We ran HSE on H on O's site in amorphous Si4O5N2 (mean over sites) (remark: this method failed its lab check in oxides; a learned potential made the glass; HSE06 spreads holes too much in silica) and found that its Hubbard correlation energy U_eff of the center with charge 0 is 0.37 eV.